Calculated properties

Calculations on CuHgSI (Pna2₁, #33) with r²SCAN+rVV10 yield an electron band mass of 0.25 m_e.
With r2SCAN, we obtain for CaAgAsO4 (I-4) an electron band mass of 0.51 m_e.
Calculations on Ag₂CdZn₃Ga₂S₈ (P1, #1) with PBEsol yield an electron band mass of 0.15 m_e.
With r²SCAN+rVV10, we obtain for C₁₀H₇NO₂ (P1̄, #2) an electron band mass of 5.90 m_e.
With r2SCAN, we obtain for K₂LiTiP₂ (Ibam, #72) an electron band mass of 1.50 m_e.
Calculations on NaTiGe(PO₄)₃ (R3̄, #148) with r2SCAN yield an electron band mass of 42.00 m_e.
Calculations on SnBrI (Pnma) (on the lattice of SnClI) with r²SCAN+rVV10 yield an electron band mass of 0.42 m_e.
Calculations on In₃P₂As (I4̄m2, #119) with AM05 (remark: doubtful: the gap is so narrow that the bands may be inverted) yield an electron band mass of 0.02 m_e.